formula  symmetry  theory  remark  result
Hf1 Mo4 O16 Zr1  C2  PBEsol  -  unit-cell volume (44 atoms) 563.6 Å³
Cr1 Hf1 N3 Nb1  I4mm  PET-OMat-S (machine-learned potential)  -  cell volume (12 atoms) 128.6 Å³
Co1 Fe2 Si1  I4/mmm  r²SCAN  doubtful  conventional cell volume (Z = 2) 89.34 Å³
Ga1 Ge1 Ti1  Cmcm  r²SCAN+rVV10  -  conventional cell volume 187.8 Å³; number of formula units Z 4; volume per atom 15.65 Å³